Calculated properties

HfZr₂Ni₃Sn₃ (Imm2); SevenNet-0 (machine-learned potential); unit cell volume: 348.1 Å³; number of formula units Z: 2
AgGe3Te4 (Imm2); r²SCAN+rVV10; unit cell volume (16 atoms): 410.6 Å³
CaRhIn₆ (P4/mmm); r²SCAN; unit cell volume (Z = 1): 199.7 Å³
PdAg₇ (Fm3̄m); PBEsol; unit cell volume: 522.3 Å³; number of atoms in the cell: 32
Y₂Cu₂Al (Immm); r²SCAN; unit cell volume: 199.7 Å³; number of formula units Z: 2
Sr₆Lu₂Al₄O₁₅ (C2); r²SCAN; unit cell volume (54 atoms): 761.4 Å³; volume per atom: 14.10 Å³
elemental sulfur (Pm3̄m); PBEsol; unit cell volume: 16.40 Å³; number of atoms in the cell: 1
Ta₂Re₂SeTe₇ (P3m1); rVV10; unit cell volume: 322.0 Å³; number of formula units Z: 1
Ra₃Mo₂O₉ (R3̄c); HSE06; unit cell volume (hexagonal axes): 1321 Å³; number of atoms in the cell: 84
Ti2Pd3Ag (P4mm); r²SCAN; unit cell volume (6 atoms): 93.66 Å³
Ni₂CuC₂ (P3̄m1); r²SCAN; unit cell volume: 616.2 Å³; number of atoms in the cell: 60
L10 FePd (P4/mmm); MEAM (force field); unit cell volume (2 atoms): 27.30 Å³
ordered SrZr₀.₅Ti₀.₅O₃ (P4/mmm); PBEsol; unit cell volume (10 atoms): 129.7 Å³
SrCuO2 (Cmcm); r²SCAN; unit cell volume: 228.0 Å³; number of atoms in the cell: 16
Sr₂SnS₃F₂ (Pnma); vdW-DF3-opt2; unit cell volume: 661.1 Å³; number of formula units Z: 4
CsKSbCl6 (P-1); HSEsol; unit cell volume: 553.7 Å³; number of atoms in the cell: 18
layered lithium nickel dioxide (R3̄m); PET-OMat-S (machine-learned potential); unit cell volume (hexagonal axes, Z = 3): 104.1 Å³
potassium ytterbium selenide (P6₃/mmc); ωB97X; unit cell volume (Z = 2): 228.2 Å³
InZn₂ (R3̄m); HSE12s; unit cell volume (hexagonal axes): 194.9 Å³; number of formula units Z: 3; volume per atom: 21.65 Å³
TiRh₃Ge₂ (P6₃/mmc); r²SCAN; unit cell volume (Z = 2): 173.6 Å³; volume per atom: 14.47 Å³
Ti3Ni2Si3Ge (Cm); PET-OMat-S (machine-learned potential); unit cell volume: 252.1 Å³; number of atoms in the cell: 18
cadmium metagermanate (R3̄c); r²SCAN; unit cell volume (hexagonal axes): 311.3 Å³; number of formula units Z: 6
zinc-blende cadmium monosulfide (F4̄3m); r²SCAN; unit cell volume: 203.6 Å³; number of formula units Z: 4; volume per atom: 25.46 Å³
KLiSn2Te3 (P63mc); r²SCANh; unit cell volume (Z = 2): 453.2 Å³